Calculated properties

Within r2SCAN+rVV10, C9H6N6 [P-1] is found to have a second-order elastic constant C44 of 11.3 GPa, a second-order elastic constant C55 of 6.3 GPa, a second-order elastic constant C66 of 9.6 GPa, a second-order elastic constant C14 of -1.2 GPa, a second-order elastic constant C15 of 0.5 GPa and a second-order elastic constant C16 of -2.6 GPa.
tetragonal In4ZrSc5 [P4/mmm, no. 123] was studied in r²SCAN, where its K_0 equals 73 GPa.
Within HSE, BiMgRuO6 [P-31c] is found to have a computed energy band gap of 1.81 eV.
tetragonal Pt4Si [P4/nmm, no. 129] was studied in PBEsol + spin-orbit coupling, where its superconducting critical temperature T_c at μ* = 0.10 equals 0.00 K and its superconducting critical temperature T_c at μ* = 0.16 equals 0.00 K.